{"compound": "VOCl", "space_group": "Pmmn", "method": "r2SCAN+U+rVV10", "r.m.s. amplitude of vibration of chlorine parallel to the a axis at 298 K [Å]": 0.087, "u_rms(Cl) along b at 298 K [Å]": 0.162, "rms thermal displacement of Cl atoms parallel to c at 298 K [Å]": 0.101}
{"compound": "Ag2HgSiSeS3", "space_group": "Cm", "method": "r2SCAN+rVV10", "theoretical density [g/cm^3]": 5.68, "energy above the convex hull of competing phases [meV per atom]": 35, "E_coh [eV atom⁻¹]": 3.35}
{"compound": "Sr2Pd2Sn3", "space_group": "C2/m", "method": "r2SCAN", "plasma frequency [eV]": 3.79, "Fermi-surface rms average of v_F [×10⁵ m/s]": 5.35, "product of resistivity and mean free path [×10⁻¹⁶ Ω m²]": 20.3, "smallest intraband plasma frequency [eV]": 3.60, "Drude plasma energy (maximum over directions) [eV]": 4.04, "ρλ along the most favorable axis [×10⁻¹⁶ Ω m²]": 17.6}
{"compound": "BaScO(AsO4)", "space_group": "C2/c", "method": "r2SCAN", "remark": "elastically unstable", "elastic tensor component C44 [GPa]": -20.7, "elastic tensor component C55 [GPa]": 50.8, "elastic tensor component C66 [GPa]": 28.5, "elastic tensor component C15 [GPa]": 22.3, "elastic tensor component C25 [GPa]": -4.7, "elastic tensor component C35 [GPa]": -27.1}